Computed values

At the r2SCAN level, RhPd₂Ga₃ (space group P4/mmm) shows a convex hull distance ΔE_hull of 77 meV per atom, an atomization energy per atom of 4.30 eV per atom, a N(EF) of 0.34 per eV per atom, a γ_band of 4.86 mJ/(mol K²) and a density ρ of 10.2 g/cm³.

According to PBEsol+DMFT, SrCaRh2O2 (space group P-4m2) (1 + 1 superlattice) has a Sommerfeld constant of 26.718 mJ/(mol K²).

At the r2SCAN level, CrIr₃ (space group Pm3̄m) shows a Cv(50 K) of 24.4 J/(mol K), a Cv(100 K) of 63.6 J/(mol K), a Cv(200 K) of 88.0 J/(mol K), a Cv(298 K) of 94.4 J/(mol K), a Cv(600 K) of 98.4 J/(mol K) and a Cv(1000 K) of 99.2 J/(mol K).

According to r2SCAN, CoNiZnGe (space group F4̄3m) has a convex hull distance ΔE_hull of 51 meV per atom, an atomization energy per atom of 3.81 eV per atom, a N(EF) of 0.26 per eV per atom, a γ_band of 2.44 mJ/(mol K²) and a density ρ of 8.97 g/cm³.

At the r2SCAN level, Zn₁₇Ga₂ (space group R3̄m) shows a convex hull distance ΔE_hull of 98 meV per atom, an atomization energy per atom of 1.52 eV per atom, a N(EF) of 0.27 per eV per atom, a γ_band of 12.2 mJ/(mol K²) and a density ρ of 7.00 g/cm³.

At the r2SCAN level, ScPd14In (space group P4/mmm) shows a convex hull distance ΔE_hull of 19 meV per atom, an atomization energy per atom of 4.34 eV per atom, a N(EF) of 0.96 per eV per atom, a γ_band of 36.3 mJ/(mol K²) and a density ρ of 11.14 g/cm³.

According to r2SCAN, SrNiPdGa (space group R3m) has a convex hull distance ΔE_hull of 55 meV per atom, an atomization energy per atom of 3.86 eV per atom, a N(EF) of 0.50 per eV per atom, a γ_band of 4.72 mJ/(mol K²) and a density ρ of 6.43 g/cm³.

According to r2SCAN, Zr₃C₂ (space group C2/m) has a convex hull distance ΔE_hull of 0.0 meV per atom, an atomization energy per atom of 7.34 eV per atom, a N(EF) of 0.38 per eV per atom, a γ_band of 4.45 mJ/(mol K²) and a density ρ of 6.28 g/cm³.

At the r²SCAN+rVV10 level, YBiSe (space group P4/nmm) shows an atomization energy per atom of 4.62 eV per atom, a N(EF) of 0.09 per eV per atom, a γ_band of 0.63 mJ/(mol K²), a density ρ of 7.82 g/cm³ and a formation energy with SOC of -1.407 eV per atom.

At the r2SCAN level, half-Heusler NbCoGe shows a vibrational entropy S_vib at T = 50 K of 3.0 J/(mol K), a vibrational entropy S_vib at T = 100 K of 17.7 J/(mol K), a vibrational entropy S_vib at T = 200 K of 51.9 J/(mol K), a vibrational entropy S_vib at T = 298 K of 77.7 J/(mol K), a vibrational entropy S_vib at T = 600 K of 127.2 J/(mol K) and a vibrational entropy S_vib at T = 1000 K of 165.0 J/(mol K).

At the r2SCAN level, CaPt4Ga2Al (space group R-3m) shows a convex hull distance ΔE_hull of 102 meV per atom, an atomization energy per atom of 5.14 eV per atom, a N(EF) of 0.36 per eV per atom, a γ_band of 6.72 mJ/(mol K²), a density ρ of 11.91 g/cm³ and a formation energy with SOC of -0.844 eV per atom.

At the r2SCAN level, Sc5Sb (space group Cmmm) shows a convex hull distance ΔE_hull of 94 meV per atom, an atomization energy per atom of 4.14 eV per atom, a N(EF) of 0.94 per eV per atom, a γ_band of 13.26 mJ/(mol K²), a density ρ of 4.08 g/cm³ and a formation energy with SOC of -0.355 eV per atom.

At the r2SCAN level, SrRhPtGe2 (space group P4/nmm) shows a convex hull distance ΔE_hull of 6 meV per atom, an atomization energy per atom of 4.98 eV per atom, a N(EF) of 0.39 per eV per atom, a γ_band of 4.65 mJ/(mol K²), a density ρ of 9.20 g/cm³ and a formation energy with SOC of -0.838 eV per atom.

At the r2SCAN level, Ti₃VC₂As₂ (space group P3m1) shows a convex hull distance ΔE_hull of 7 meV per atom, an atomization energy per atom of 5.88 eV per atom, a N(EF) of 0.59 per eV per atom, a γ_band of 11.04 mJ/(mol K²) and a density ρ of 5.95 g/cm³.

At the r²SCAN+rVV10 level, ReBr₂Cl₃ (space group P1̄) shows a convex hull distance ΔE_hull of 0.0 meV per atom, an atomization energy per atom of 3.14 eV per atom, a N(EF) of 0.49 per eV per atom, a γ_band of 6.96 mJ/(mol K²), a density ρ of 4.84 g/cm³ and a formation energy with SOC of -0.654 eV per atom.

According to r2SCAN, a-Mo₂₄Si₁₂Ti₅₈W₆ (remark: a learned potential made the glass) has a N(EF) of 0.93 per eV per atom and a band-structure Sommerfeld coefficient γ_band of 2.6 ×10⁻⁴ k_B/K per atom.